{"compound": "hexagonal Ni1 Te2 Y6", "space_group": "P6̄2m", "method": "r2SCAN+rVV10", "nearest neighbours (Y–Ni) [Å]": 2.79, "nearest neighbours (Y–Te) [Å]": 3.21}